Calculations on Dy2Mn3Co7 [P-3m1] (double counting: fixed, kelvin: 600) with r2SCAN+DMFT at 600 K with a fixed double counting (remark: 4f levels left out) yield a magnetic-ion share of the DMFT DOS at the gap edge where that share is smaller (0 if gapless or if a wide band sets the gap) of 0.00 %. Calculations on Cu5Pd2Ni [I4/mmm] (double counting: fixed, bands: r2scan, kelvin: 600) with r2SCAN+DMFT at 600 K with a fixed double counting yield a magnetic-ion share of the DMFT DOS at the gap edge where that share is smaller (0 if gapless or if a wide band sets the gap) of 0.00 %. With r2SCAN+DMFT at 600 K with a fixed double counting, we obtain for TaFeRuSi [F-43m] (double counting: fixed, bands: r2scan, kelvin: 600) a magnetic-ion share of the DMFT DOS at the gap edge where that share is smaller (0 if gapless or if a wide band sets the gap) of 0.00 %. With PBEsol+DMFT at 600 K, we obtain for ilmenite-type MnSnO3 [R-3] a magnetic-ion share of the DMFT DOS at the gap edge where that share is smaller (0 if gapless or if a wide band sets the gap) of 0.00 %. Calculations on Li2SrNiCuN2 [I-4m2] (double counting: fixed, bands: pbesol, kelvin: 600) with PBEsol+DMFT at 600 K with a fixed double counting yield a magnetic-ion share of the DMFT DOS at the gap edge where that share is smaller (0 if gapless or if a wide band sets the gap) of 0.00 %. With PBEsol+DMFT at 600 K with a fixed double counting, we obtain for ordered Hf0.5Zr0.5Cr2 [F-43m] (double counting: fixed, bands: pbesol, kelvin: 600) a magnetic-ion share of the DMFT DOS at the gap edge where that share is smaller (0 if gapless or if a wide band sets the gap) of 0.00 %. Calculations on Cr2GaN [P63/mmc] (double counting: following, bands: r2scan, kelvin: 600) with r2SCAN+DMFT at 600 K yield a magnetic-ion share of the DMFT DOS at the gap edge where that share is smaller (0 if gapless or if a wide band sets the gap) of 0.00 %. With PBEsol+DMFT at 600 K with a fixed double counting, we obtain for manganese gallium nitride [Pm-3m] a magnetic-ion share of the DMFT DOS at the gap edge where that share is smaller (0 if gapless or if a wide band sets the gap) of 0.00 %. Calculations on FeNi4Ga6 [Immm] (double counting: fixed, bands: pbesol, kelvin: 600) with PBEsol+DMFT at 600 K with a fixed double counting yield a magnetic-ion share of the DMFT DOS at the gap edge where that share is smaller (0 if gapless or if a wide band sets the gap) of 0.00 %. With PBEsol+DMFT at 600 K with a fixed double counting, we obtain for Nb5S4 [I4/m] a magnetic-ion share of the DMFT DOS at the gap edge where that share is smaller (0 if gapless or if a wide band sets the gap) of 0.00 %. Calculations on ZnCr5N2 [C2/m] (double counting: following, bands: r2scan, kelvin: 600) with r2SCAN+DMFT at 600 K yield a magnetic-ion share of the DMFT DOS at the gap edge where that share is smaller (0 if gapless or if a wide band sets the gap) of 0.00 %. Calculations on AlMn6Ge [C2/m] (double counting: fixed, bands: r2scan, kelvin: 600) with r2SCAN+DMFT at 600 K with a fixed double counting yield a magnetic-ion share of the DMFT DOS at the gap edge where that share is smaller (0 if gapless or if a wide band sets the gap) of 0.00 % and a mean persistent Mn moment (DMFT) of 2.66 μ_B.